Computed values

r²SCAN+rVV10 gives C12H14CuN4O5 in #5 a magnetic moment per formula unit of 0.00 μB.